At the r²SCAN+U with spin–orbit coupling level, SrNiO3 (P63mc) shows a undoped conductivity over relaxation time (a, 900 K) of 0.00020 ×10¹⁸ per Ω m s and a undoped conductivity over relaxation time (c, 900 K) of 0.00022 ×10¹⁸ per Ω m s. At the r²SCAN with HSE06 band edges level, a Cd-for-Ag substitution (Cd(Ag)) in AgIrS2O8 (C2/m) (remark: further charges may be stable) shows a transition level above valence band (+1/0) of 2.19 eV and a transition level below conduction band (+1/0) of 1.43 eV.